Simulation summary

r2SCAN gives rhombohedral Ce3 La9 N13 [#146] a unit cell volume (hexagonal axes, 75 atoms) of 1391 Å³ and a volume per atom of 18.55 Å³.

SevenNet-l3i5 (machine-learned potential) predicts that SnSi4C5 [R3m] has a unit cell volume (hexagonal axes) of 347.5 Å³ and a number of formula units Z of 3.